Computed values

Formula & Symmetry & Case & Method & Remark & Result \\
\hline
Sc$_2$Pt$_2$Ga$_3$Al & #8 & neutral Sc vacancy defect (Vac$_\text{Sc}$) (next to 3 Al, 7 Ga and 3 Pt), relative to the pure elements, supercell of 32 atoms & optB88-vdW & doubtful: it includes the strain energy of another functional's geometry & E$_f$ 3.04 eV \\
YWC$_2$ & #62 & - & r2SCAN meta-GGA & - & second-order elastic constant C$_{11}$ 400 GPa; second-order elastic constant C$_{12}$ 133 GPa; second-order elastic constant C$_{13}$ 138 GPa; second-order elastic constant C$_{22}$ 315 GPa; second-order elastic constant C$_{23}$ 150 GPa; second-order elastic constant C$_{33}$ 386 GPa \\
Ac$_4$O$_2$S$_3$F$_2$ & #164 & - & r2SCAN meta-GGA & - & average on-site IFC (Ac) 164 N/m; average on-site IFC (O) 104 N/m; average on-site IFC (S) 82 N/m; average on-site IFC (F) 94 N/m \\
CaMg$_2$Zn & #129 & - & r2SCAN meta-GGA & - & interband imaginary permittivity ε″ at 3 eV 4.0; interband imaginary permittivity ε″ at 5 eV 2.2 \\
MnZrF$_8$ & #5 & - & r2SCAN+U & the crystal is unstable & decomposition energy per F$_2$ released 0.80 eV per molecule \\
Zr$_3$Pd$_4$As$_4$ & #6 & CB electrons & HSE06 with spin–orbit coupling & - & thermopower at 300 K for a doping level of 1e+18 cm⁻³ -3 μV K⁻¹; thermopower at 300 K for a doping level of 1e+19 cm⁻³ -3 μV K⁻¹; thermopower at 300 K for a doping level of 1e+20 cm⁻³ -4 μV K⁻¹; thermopower at 300 K for a doping level of 1e+21 cm⁻³ -12 μV K⁻¹ \\
Ca$_2$HgAs$_2$ & #36 & - & r2SCAN+rVV10 & - & hole effective mass along the a axis 0.14 m_e; hole effective mass along b 0.61 m_e; hole effective mass along c 1.0 m_e \\
Sr(SCN)$_2$ & #15 & - & r2SCAN meta-GGA & - & bulk/shear modulus ratio 1.76; longitudinal sound velocity 4.34 km/s; transverse elastic wave velocity v$_t$ 2.47 km/s; average speed of sound 2.75 km/s; Debye temperature θ$_D$ 305 K; κ$_{ph}$,min 0.72 W/mK \\
SrCaZn10 & Pmmm & - & r2SCAN meta-GGA & - & electric field gradient (EFG) V$_{zz}$ at strontium nuclei 1.35 ×10²¹ V/m²; quadrupole asymmetry parameter for strontium 0.33; size of the Sr NMR quadrupolar coupling C$_Q$ 9.97 MHz; highest NQR transition frequency for Sr 1.65 MHz; electric field gradient (EFG) V$_{zz}$ at calcium nuclei 0.84 ×10²¹ V/m²; quadrupole asymmetry parameter for calcium 0.32 \\
UIn2Br6 & P2_1/c, No. 14 & - & r2SCAN+U & - & saturation magnetisation μ_0M_s 0.069 T \\
Sr3VO6 & Cmc21 & - & r2SCAN, for one domain at 0 K & - & magnitude of the longitudinal piezoelectric coefficient d$_{33}$ along c 1.3 pC/N \\
tetragonal Sn (101)/hexagonal TaB$_2$ (10$\bar{1}$1) interface & - & - & r2SCAN+rVV10 & - & ideal work of separation 1.62 J/m²; shortest nearest-neighbor distance across the interface 2.40 Å; Φ(Sn) − Φ(TaB$_2$) -0.282 eV \\
Li$_2$BaCd$_4$ & #139 & - & r2SCAN meta-GGA & - & ratio of the two largest principal plasma energies (smaller/larger) 0.84; flat-surface solar absorptance 35 %; visible light transmission (VLT) at 10 nm film thickness 19 %; −Re(ε)/Im(ε) at a wavelength of 350 nm 1.72; reflectivity at 350 nm 72 %; polarised reflectance contrast ΔR at 350 nm 3 points \\
ScCoAl$_5$ & #123 & - & HSE06 hybrid DFT & - & electronic DOS in a window of about ±0.4 eV centered on the Fermi energy 0.255 states/eV per atom \\
CaPtCd & Pnma & - & r2SCAN meta-GGA & - & Ca 3d contribution to N(E$_F$) in states per eV per Ca atom 0.26; Pt 5d contribution to N(E$_F$) in states per eV per Pt atom 0.13; Cd 4d contribution to N(E$_F$) in states per eV per Cd atom 0.007 \\
Ca2BiSbO6 & R3 & holes & HSE06 with spin–orbit coupling & - & thermopower at 600 K for a doping level of 1e+18 cm⁻³ 757 μV K⁻¹; thermopower at 600 K for a doping level of 1e+19 cm⁻³ 559 μV K⁻¹; thermopower at 600 K for a doping level of 1e+20 cm⁻³ 361 μV K⁻¹; thermopower at 600 K for a doping level of 1e+21 cm⁻³ 163 μV K⁻¹ \\